DFT (r2SCAN) predicts that Zr$_4$GaC$_3$ in R-3m has a net magnetic moment per f.u. of 0.00 μB.
r2SCAN+rVV10 gives herzenbergite (stannous sulfide) a total magnetic moment per formula unit of 0.00 μB.
DFT (PBE) predicts that Hf$_2$Ir$_2$Au in P4/mbm has a total magnetic moment of 0.00 μB/formula unit.
DFT (r2SCAN) gives TiMnAg$_6$ in P4/mmm (remark: another spin order may be lower) a total magnetic moment of 6.73 μB per formula unit.
DFT (r2SCAN) predicts that BaAu$_2$Se$_2$ in C2/m has a total magnetic moment per formula unit of 0.00 μB.
DFT (PBEsol) gives LiNiAlSi in F-43m a total magnetic moment per formula unit of 0.00 μB.
DFT (LDA) gives MnCoPtNi in Pmmm (remark: another spin order may be lower) a magnetic moment of 3.96 μB/formula unit.
r2SCAN+rVV10 gives Ca$_6$AlSb$_2$ in P-62m a magnetic moment of 0.98 μB/formula unit.
DFT (r2SCAN) predicts that K2VSi3O9 in R3 (remark: another spin order may be lower) has a total magnetic moment of 1.01 μB per formula unit.
r2SCAN+rVV10 predicts that SbBO$_3$ in C2/c has a total spin moment per formula unit of 0.00 μB.
r2SCAN+D4 predicts that SbCOI$_3$ in P4mm has a total magnetic moment of 0.00 μB per formula unit.
DFT (r2SCAN) predicts that Ca$_2$CuSn$_2$As in R3m has a net moment of 0.00 μB/formula unit.
r2SCAN+rVV10 predicts that CaFe$_4$Sb$_{12}$ in Im-3 (remark: in its own antiferromagnetic order) has a net moment of 0.00 μB/formula unit.
mBEEF gives cubic Ca2FeMoO6 in Fm-3m, no. 225 (remark: another spin order may be lower) a magnetic moment per formula unit of 4.0 μB.
PBE+U gives Gd$_2$Rh$_{12}$As$_7$ in P-3 (remark: another spin order may be lower) a total spin moment of 14.26 μB/formula unit.
DFT (r2SCAN) gives W$_3$Si$_4$ in I4mm a total magnetic moment per formula unit of 0.00 μB.
r2SCAN+rVV10 predicts that RuSbS in P2$_1$/c has a magnetic moment of 0.00 μB/formula unit.
r2SCAN+SOC gives NpCuPO in P4/nmm (remark: other calculations of this phase find no net moment) a total spin moment per formula unit of 2.93 μB.
DFT (PBE) gives Ti$_5$Ge$_2$C$_3$ in R-3m a total magnetic moment of 0.00 μB per formula unit.
r2SCAN+rVV10 predicts that Cs$_2$AgPS$_4$ in I-4 has a net moment per formula unit of 0.00 μB.
r2SCAN+U predicts that Na$_2$MgCo$_3$O$_8$ in C2/m has a total spin moment per formula unit of 1.00 μB.
DFT (r2SCAN) predicts that iota-phase Ce$_7$O$_{12}$ (remark: the magnetic order is undecided) has a total spin moment of 4.00 μB per formula unit.
DFT (r2SCAN) gives V$_3$Sb$_2$ in C2/m a net moment per formula unit of 1.91 μB.
DFT (r2SCAN) predicts that aluminium arsenide in Cmcm has a magnetic moment of 0.00 μB/formula unit.